Within SCAN, tetragonal V5Si3 is found to have a unit cell volume (Z = 4) of 410.9 Å³.
Within r2SCAN meta-GGA, Hf1 N2 Nb1 Zr1 [#160] is found to have a unit cell volume (hexagonal axes, Z = 3) of 202.3 Å³.
Ca3PbMo2O10 [Pmm2] was studied in rev-vdW-DF2, where its unit cell volume (Z = 1) equals 277.3 Å³ and its volume per atom equals 17.33 Å³.
Sr2HgF6 [P-62m] was studied in r2SCAN+rVV10, where its unit cell volume equals 123.0 Å³ and its number of atoms in the cell equals 9.